Simulation summary

With r²SCAN, we obtain for Be3Co [Pm-3n] a magnetic moment per formula unit of 0.00 μB.
With HSEsol, we obtain for AlSc8Cu16Y7Te32 [C2/m] a net magnetic moment of 0.00 μB/formula unit.
With PBEsol, we obtain for SrLaVO4 [I4mm] a magnetic moment per formula unit of 0.00 μB.
With HSE06, we obtain for CuBa2TeO6 [C2/m] (remark: in its own antiferromagnetic order) a net magnetic moment per formula unit of 0.00 μB.
With r²SCAN+U, we obtain for NbCo3Ba4O12 [P1] a magnetic moment per formula unit of 0.00 μB.
With r²SCAN, we obtain for CuNi [C2/m] a magnetic moment of 0.40 μB per formula unit.
With r²SCAN, we obtain for Li2PbSe2 [P-3m1] a total magnetic moment of 0.00 μB per formula unit.
Calculations on MnAcN2 [Cmce] with r²SCAN yield a magnetic moment of 0.00 μB per formula unit.
Calculations on RbSi3As3 [Pmn21] with r²SCAN+rVV10 yield a total magnetic moment per formula unit of 0.00 μB.
With r²SCAN+U, we obtain for FeBa3O5 [Pnma] a net magnetic moment of 0.00 μB/formula unit.
With r²SCAN, we obtain for Mn2EuKO6 [P4/mmm] a net magnetic moment per formula unit of 0.00 μB.
Calculations on IrAlO4 [Cmmm] with HSE06 yield a magnetic moment per formula unit of 0.00 μB.
With r²SCAN, we obtain for chalcopyrite AlLiTe2 a total spin moment of 0.00 μB/formula unit.
Calculations on PdCo4 [C2/m] with PBEsol (remark: another spin order may be lower) yield a magnetic moment of 7.03 μB/formula unit.
With r²SCAN+rVV10, we obtain for PuTl3Br2Cl6 [C2/m] a net magnetic moment of 4.57 μB/formula unit.
With r²SCAN, we obtain for Zn2NaKAs2 [P-3m1] a net moment of 0.00 μB per formula unit.
With PBEsol, we obtain for MnCuKS2 [I-4m2] (remark: other calculations of this phase find no net moment) a magnetic moment of 5.0 μB per formula unit.
With SCAN+rVV10, we obtain for Ni2Pt7 [Fmmm] (remark: another spin order may be lower) a net moment per formula unit of 3.64 μB.
Calculations on AlIn7Se20 [Cm] with r²SCAN+rVV10 yield a net moment of 0.00 μB per formula unit.
With PBE, we obtain for SnTl2Cl6 [Fm-3m] a total magnetic moment of 0.00 μB/formula unit.
Calculations on Al2GaAg8 [C2/m] with r²SCAN yield a net magnetic moment of 0.00 μB/formula unit.
Calculations on ZrAg2Cs2Te4 [P42/mcm] with PBE yield a net moment per formula unit of 0.00 μB.
With r²SCAN+rVV10, we obtain for Cu2GaAlSe2S2 [C2] a total spin moment per formula unit of 0.00 μB.
With r²SCAN+U, we obtain for FeCrTeO6 [P42nm] a total magnetic moment of 2.00 μB per formula unit.